DFT results

Calculations on LiIn₂PuBr₆ [R3̄] with r2SCAN+rVV10 yield an E_above_hull of 36 meV atom⁻¹, an energy of cohesion of 3.33 eV atom⁻¹, a crystallographic density D_x of 5.02 g/cm^3 and a ΔE_f with SOC of -1.366 eV atom⁻¹.
With r2SCAN, we obtain for Ba₄PbBi₃O₁₂ [P1̄] a transport spin polarisation P_t (negative for minority spin) of 0.00 %, a lowest intraband plasma frequency over all polarization directions of 2.40 eV, a max. eigenvalue of the ω_p tensor of 2.54 eV, a product of bulk resistivity and electron mean free path of 45.9 10⁻¹⁶ Ω m², a ρ × λ (best axis) of 45.0 10⁻¹⁶ Ω m² and a resistivity–mean free path product along the least favorable axis of 46.7 10⁻¹⁶ Ω m².
With r2SCAN, we obtain for SrPd₃Ag₂ [P6/mmm] a Pd 4d orbital occupancy per atom of 9.5, a mean energy of the filled palladium 4d states measured from the Fermi level of -2.19 eV, an Ag 4d orbital occupancy per atom of 9.9 and a mean energy of the filled silver 4d states measured from the Fermi level of -4.70 eV.
With r2SCAN shifted to the HSE06 gap, we obtain for Ca₈H₂As₄O [I4/mmm] a calculated energy difference ΔE (absorption onset minus band gap) of 0.33 eV, an E_onset (direct absorption, α = 10/μm) of 2.86 eV, an α at 589 nm (direct transitions only) of 0.021 per μm and an ideal PCE at 0.5 μm absorber thickness (direct transitions only) of 15.3 %.